Task: estimate the r2SCAN+rVV10 result for BaLiSb [P63/mmc].
Answer: pressure coefficient of the band gap dE_g/dP -60.6 meV/GPa, calculated band gap volume deformation potential 2.01 eV, calculated change in the smallest direct energy gap per unit volumetric strain 1.45 eV and hydrostatic bulk modulus 33.2 GPa